Simulation summary

Ba2LaTaO6 (Fm-3m) / r²SCAN+rVV10 / unit-cell volume 651.5 Å³ / number of formula units Z 4
monoclinic Mo$_{3}$Si$_{4}$Ge$_{2}$ (C2, #5) / DFT-PBEsol / unit-cell volume 247.5 Å³ / number of atoms in the cell 18
BaYCuTe2S (Cmcm) / DFT-r2SCAN / unit-cell volume 674.6 Å³ / number of formula units Z 4
tetragonal Au$_{5}$Zn$_{4}$Al (P4/mmm, #123) / DFT-r2SCAN / unit-cell volume (10 atoms) 156.8 Å³
orthorhombic LuNiAl$_{2}$ (Cmcm, #63) / DFT-r2SCAN / unit-cell volume 268.3 Å³ / number of formula units Z 4
monoclinic KCrV$_{2}$O$_{7}$ (P2/c, #13) / DFT-HSE06 / unit-cell volume 267.1 Å³ / number of atoms in the cell 22
rock-salt CaS (Fm-3m, #225) / DFT-r2SCAN / unit-cell volume 185.6 Å³ / number of formula units Z 4
hexagonal HfNbAlC (P-6m2, #187) / SevenNet-l3i5 (machine-learned potential) / unit-cell volume 253.3 Å³ / number of atoms in the cell 16
tetragonal LiZnAsO$_{4}$ (I-4, #82) / PET-OMAD-S+D3(BJ) (machine-learned potential) / unit-cell volume 176.0 Å³ / number of formula units Z 2
tetragonal FrGdTe$_{4}$ (P4/nbm, #125) / r²SCAN+rVV10 / unit-cell volume (12 atoms) 455.2 Å³
trigonal GaSi$_{3}$ (P-3m1, #164) / DFT-r2SCAN / unit-cell volume 164.3 Å³ / number of atoms in the cell 8 / volume per atom 20.54 Å³
monoclinic La$_{2}$YFe$_{3}$Si$_{6}$ (C2/m, #12) / DFT-PBEsol / unit-cell volume 410.4 Å³ / number of atoms in the cell 24
zinc-blende AgCl / DFT-PBE / unit-cell volume (Z = 4) 221.7 Å³
Sc3Si (Pm-3m) / DFT-HSE06 / unit-cell volume (Z = 1) 81.08 Å³ / volume per atom 20.27 Å³
CsCl-type MnHg / RPBE / unit-cell volume (2 atoms) 37.77 Å³
triclinic C$_{18}$H$_{4}$F$_{4}$N$_{4}$S$_{4}$ (P-1, #2) / r²SCAN+rVV10 / unit-cell volume (Z = 1) 400.2 Å³